Calculated properties

Compound, Space group, System, Theory, Electronic heat capacity coefficient [mJ/(mol K²)]
intermetallic RhPt5, Cmmm, "+3% equibiaxial strain in (010), other strain components zero", PBEsol+DMFT, 35.508
barium copper oxide BaCu3O4, Cmmm, -, PBEsol+DMFT, 24.144
cobalt nitride Co2N, Pnnm, strained +3.6% in shear between [010] and [100], PBEsol+DMFT, 14.688
intermetallic W4Rh, I4/m, -, PBEsol+DMFT, 13.020